Q: What does r²SCAN give for trigonal CaYRh$_2$As$_2$ (P$\bar{3}$m1, no. 164)?
A: The elastic constant (C11) is 189 GPa, the elastic constant (C12) is 141 GPa, the elastic constant (C13) is 58.8 GPa, the elastic constant (C33) is 97.3 GPa, the elastic constant (C44) is 31.7 GPa and the elastic constant (C14) is -2.1 GPa.

Q: What does r²SCAN give for Nb2Te3 (P21/m)?
A: The elastic constant (C46) is 12.1 GPa.